{"formula": "Zn19Si9O36(SO4)", "sg": "P1", "xc": "HSE06", "computed electronic band gap [eV]": 4.19}
{"formula": "B3 ZnO", "xc": "HSE06", "computed smallest direct band-gap energy E_g,dir [eV]": 2.41, "experimental value": "band gap 3.27 eV (zinc blende)"}
{"formula": "ZrTaTe6", "sg": "P-1", "xc": "r2SCAN", "total magnetic moment per atom [μ_B/atom]": 0.00}
{"formula": "SrIn6", "sg": "P4/nbm", "xc": "r2SCAN", "enthalpy of formation [eV atom⁻¹]": -0.30}